Simulation summary

Pb2ZnO2Br2 (space group No. 12) | HSE06+BSE | refractive index at 589 nm with excitons: 2.586
magnesium metasilicate post-perovskite (space group No. 63), ε = +2% along [010], all other strain components zero | HSE06+BSE | refractive index at 589 nm with excitons: 1.860; vs observed: unstrained MgSiO3 (clinoenstatite): refractive index 1.66 (at 589 nm, single value)
SrHOI (space group P63mc), at 3 GPa | HSE06+BSE | refractive index at 589 nm with excitons: 2.040
InSiO3 (space group No. 162), -3% strain applied along the [1-100] axis | G0W0+BSE | refractive index at 589 nm with excitons: 1.906
ZnAl2SnN4 (space group No. 82) | HSE06+BSE | refractive index at 589 nm with excitons: 2.428
Be2ZnCdS4 (space group No. 6), at the lattice parameters of Be2ZnCdSe4 | HSE06+BSE | refractive index at 589 nm with excitons: 2.582
ordered Hf0.5Zr0.5O2 (space group No. 88) | HSE06+BSE | refractive index at 589 nm with excitons: 2.274
LiMgH3 (space group No. 161), sheared by +0.75% between the [11-20] and [1-100] axes | HSE06+BSE | refractive index at 589 nm with excitons: 2.218
Y2InSbO7 (space group No. 40) | HSE06+BSE | refractive index at 589 nm with excitons: 2.030